Simulation summary

According to DFT (PBE), orthorhombic Cs2Hg3Te4 [Ibam] has a cell volume per atom of 41.1 Å3/atom.
At the PBE+D3(BJ) level, Cd2As3I [C2/c] shows a calculated band gap of 0.81 eV.
According to r2SCAN meta-GGA, monoclinic CaLu3HfN5 [Cm] has an elastic shear modulus of 142.8 GPa and an E of 338 GPa.
At the HSE06 hybrid DFT level, Hg3BrF5 [Cm] shows a calculated minimum direct band gap of 1.79 eV.
At the r2SCAN meta-GGA level, rhombohedral Ba4S3Cl2 [R-3m] shows an E_f of -2.56 eV atom⁻¹.
At the r2SCAN+rVV10 level, hexagonal LiZnSb [P63mc] (element: Zn) shows an electric field gradient Vzz at the Zn site of 0.77 10²¹ V/m², a zinc quadrupole asymmetry parameter of 0.00, a quadrupole coupling constant of ⁶⁷Zn of 2.27 MHz and a highest ν_NQR of ⁶⁷Zn of 0.68 MHz.
According to r2SCAN meta-GGA, hexagonal Sc5NiTl3 [P63/mcm] has a mass density of 7.52 g/cm^3, a ΔE vs. competing phases of -1 meV/atom, an energy of cohesion of 3.85 eV atom⁻¹ and a total DOS at the Fermi energy of 0.81 per eV per atom.
At the r2SCAN+rVV10 level, orthorhombic iron oxyfluoride [Pca21] shows a mass density of 4.72 g/cm^3, a ΔE vs. competing phases of -8 meV/atom and an energy of cohesion of 5.03 eV atom⁻¹. When FeOF (rutile, P42/mnm) is measured, the density is 4.55 g/cm³ (single crystal, X-ray density, X-ray cell).
According to r2SCAN meta-GGA, L12 ScAl3 [Pm-3m] has a cell volume per atom of 17.0 Å3/atom.
According to r2SCAN+rVV10, hexagonal NaBaP [P-62m] has a mass density of 3.77 g/cm^3, a ΔE vs. competing phases of -75 meV/atom and an energy of cohesion of 3.29 eV atom⁻¹.
At the DFT (PBE) level, cubic CsPt2 [Fd-3m] shows an E_f of 0.12 eV atom⁻¹.
At the r2SCAN+rVV10 level, Co2CrO6 [P-31m] shows a mass density of 5.04 g/cm^3, a ΔE vs. competing phases of 193 meV/atom, an energy of cohesion of 4.77 eV atom⁻¹ and a total DOS at the Fermi energy of 0.59 per eV per atom.